Calculated properties

formula; symmetry; functional; result
triclinic GaZn2SbSO5; P1; r2SCAN; conventional cell volume (Z = 1) 122.3 Å³
triclinic Nd3Cu2Hf(PO4)(SO4)3(TeO3)4; P1; r2SCAN+U; "volume of the unit cell (Z = 1) 573.3 Å³; volume per atom 13.65 Å³"